DFT results

| formula | space group | theory | remark | result |
|---|---|---|---|---|
| LiFeTi2O6 | R3 | HSE06 | not the ground state | volume of the conventional unit cell (hexagonal axes) 300.2 Å³; number of formula units Z 3 |
| BaMo6Te6 | P-6 | r2SCAN+rVV10 | - | unit-cell volume (13 atoms) 355.0 Å³ |
| Ta2ZrSi6 | C222 | LDA | - | volume of the unit cell (18 atoms) 263.4 Å³ |
| Cd2HgS3 | P-4m2 | PBEsol | - | volume of the conventional unit cell (Z = 2) 299.0 Å³ |
| MgCdS2 | R3m | WC | - | unit cell volume (hexagonal axes) 283.2 Å³; number of formula units Z 3 |
| HfTi2Fe2OsAl6 | Cm | HISS | - | volume of the conventional unit cell 331.3 Å³; number of atoms in the cell 24; volume per atom 13.81 Å³ |
| Sr6AuAs2N | P21/c | r2SCAN+rVV10 | - | cell volume (Z = 2) 603.0 Å³; volume per atom 30.15 Å³ |
| CuNi2Si | P4/mmm | PBEsol | - | cell volume (4 atoms) 42.78 Å³ |
| Zr2TaB6 | P6/mmm | r2SCAN | - | volume of the conventional unit cell (Z = 1) 88.65 Å³; volume per atom 9.850 Å³ |
| Hf2ZrCN2 | I4/mmm | MACE-MPA-0 (machine-learned potential) | - | cell volume (Z = 2) 144.2 Å³ |
| AgBi3O6 | P2/m | r2SCAN | - | unit cell volume (Z = 1) 152.9 Å³ |
| LaInSe2 | Pmc21 | PBEsol | - | volume of the conventional unit cell 204.6 Å³; number of formula units Z 2 |
| alpha-cristobalite SiO2 | P41212 | SevenNet-l3i5+D3(BJ) (machine-learned potential) | - | volume of the conventional unit cell 167.4 Å³; number of atoms in the cell 12 |
| TaAlRu4 | F-43m | HSE06 | - | unit-cell volume 356.0 Å³; number of formula units Z 4; volume per atom 14.83 Å³ |
| CaCu2 | Imma | SG4 | - | unit cell volume 215.2 Å³; number of formula units Z 4 |
| WPt3 | I4/mmm | SOGGA | - | unit cell volume 118.7 Å³; number of formula units Z 2 |
| CsCuSe2 | Cmcm | PBEsol | - | conventional cell volume 610.0 Å³; number of atoms in the cell 16; volume per atom 38.12 Å³ |
| Y2NiRhI | P-6m2 | r2SCAN+rVV10 | - | unit cell volume 118.9 Å³; number of atoms in the cell 5 |
| Ra4As3PH4 | R3m | PBEsol | - | conventional cell volume (hexagonal axes, Z = 3) 970.8 Å³ |
| Li2Nb4O11 | C2/m | r2SCAN+rVV10 | - | cell volume (34 atoms) 463.1 Å³ |
| SbO | Pm-3m | PBE | - | unit cell volume 103.0 Å³; number of atoms in the cell 6 |
| HfZrSb | I4/mmm | r2SCAN | - | volume of the unit cell (Z = 4) 267.2 Å³; volume per atom 22.27 Å³ |
| LaPtAsO | P4/nmm | r2SCAN+rVV10 | - | unit cell volume 147.8 Å³; number of atoms in the cell 8; volume per atom 18.47 Å³ |
| ordered CdTe0.75Se0.25 | P-43m | PBE | - | unit-cell volume (8 atoms) 276.6 Å³ |